Computed values

* Al2 S1 Y4 in C2/m: r²SCAN resistivity–mean free path product along the worst axis 97.2 ×10⁻¹⁶ Ω m²
* Rh3 Se8 in R-3: r²SCAN resistivity–mean free path product along the worst axis 143 ×10⁻¹⁶ Ω m²